Computed values

According to DFT-r2SCAN, Sc₂ZrSi₂ (P4/mbm) has a maximum sphere-projected spin moment of 0.27 μ_B, an average spin splitting in the highest 1 eV of occupied states of 0.014 eV, an average spin splitting in the lowest 1 eV of unoccupied states of 0.037 eV, a largest transport spin polarization of 0.0 % and an energy change from the most favourable altermagnetic order to the most favourable competing order of 3.3 meV per magnetic atom.